First-principles data

Formula & Symmetry & Theory & Solar absorptance at zero transmittance [%] & Daylight transmission at 10 nm thickness [%] & Width of the photon-energy range with hyperbolic dispersion [eV] & Average interband ε₂ between 800 and 2500 nm \\
\hline
K2BaHgAs2 & Pmc21 & r2SCAN+rVV10 & 66 & 42 & 0.00 & 2.9 \\
monoclinic Ac2Sr3N4 & No. 12 & r²SCAN & 72 & 52 & 0.00 & 5.6 \\
DyPdSb & P63mc & r²SCAN & 57 & 23 & 0.00 & 11 \\